DFT results

the Ti-V-Ru compound Ti2V2Ru (R-3m) was studied in HSE06 hybrid DFT, where its lowest optical-branch frequency at the BZ center (negative for an imaginary mode) equals 168.7 1/cm.
Within HSE06 + SOC, holes in indium tin oxide (In2SnO5) (Cmcm) is found to have a Seebeck coefficient (1e+18 cm⁻³ doping, 300 K) of 685 μV/K, a Seebeck coefficient (1e+19 cm⁻³ doping, 300 K) of 487 μV/K, a Seebeck coefficient (1e+20 cm⁻³ doping, 300 K) of 291 μV/K and a Seebeck coefficient (1e+21 cm⁻³ doping, 300 K) of 112 μV/K.
CuGaSnS4 (I-4) was studied in r2SCAN meta-GGA, where its n_o equals 2.711 and its refractive index n_c (E ∥ c) equals 2.632.
Within r2SCAN+rVV10, niobium bromide (NbBr4) (C2/m) is found to have a 4d orbital population per Nb atom (occupied states) of 3.8, a 4p orbital population per Br atom (occupied states) of 5.2 and a DOS-weighted average of E − E_VBM over occupied Br 4p states of -2.58 eV.
Within r2SCAN+U, potassium scandium neptunium chloride (KScNpCl6) (C2/c) is found to have a fully spin-polarised energy range at the top of the valence band of 4.51 eV and an absolute difference between majority- and minority-spin CBM energies of 0.48 eV.
Within r2SCAN+rVV10, P63/mmc Nb4AlC3(0001) on I4/mmm WSi2(001) is found to have an ideal work of separation of 4.50 J m⁻², a shortest distance across the interface of 2.43 Å and a Φ(Nb4AlC3) − Φ(WSi2) of -0.03 eV.
Within r2SCAN+rVV10, nickel palladium telluride (Ni2PdTe6) (P-31m) is found to have a calculated monolayer bandgap E_g of 0.00 eV.
Within MS0, Y2Ga2Ge2N (I4/mmm) (lattice fixed to that of Y2Sc2Ge2N) is found to have a D(E) averaged from about 0.2 eV below to about 0.2 eV above E_F of 0.332 states/eV per atom.
Pb2Cd2S3Te (Cm) (+0.8% uniaxial strain along [010]) was studied in DFT (PBEsol), where its volume per atom equals 24.7 Å3/atom.
Within r2SCAN meta-GGA, Li2WO3(TeO3) (P2_1/c) is found to have a Fröhlich polaron coupling constant for holes of 4.04, a hole-polaron binding energy E_b of 260 meV and a mean LO phonon frequency ω_LO of 61 meV.
Within PET-OMat-S (machine-learned potential), yttrium germanide (YGe2) (P6/mmm) (lattice fixed to that of YSi2) is found to have a lowest optical-branch frequency at the BZ center (negative for an imaginary mode) of -64.65 1/cm.
Ca6GeO8 (Fm-3m) was studied in r2SCAN meta-GGA, where its shear modulus μ equals 76 GPa and its Young's modulus equals 186 GPa.
Within r2SCAN+U, CuNiAuO4 (Imma) (at 300 K) is found to have a wavenumber below which vibrational modes carry 50% of the heat current of 52 1/cm and a wavenumber below which vibrational modes carry 90% of the heat current of 133 1/cm.
A (100) slab of copper mercury aluminum selenide (CuHg2AlSe4) (I-42m) was studied in r2SCAN+rVV10, where its surface energy σ equals 0.50 J m⁻².
Within r2SCAN+rVV10, Sr2La4Sb3O2 (I4/mmm) is found to have a ⟨q_Bader⟩(Sr) of 1.44 e, a ⟨q_Bader⟩(La) of 1.42 e, a ⟨q_Bader⟩(Sb) of -1.90 e and a ⟨q_Bader⟩(O) of -1.44 e.
Within r2SCAN+rVV10, tetragonal BST50(100) [perovskite (110)] covered by zinc-blende aluminum antimonide (110) is found to have an ideal work of separation of 1.20 J m⁻², a shortest distance across the interface of 1.76 Å and an interface dipole potential of 1.10 eV.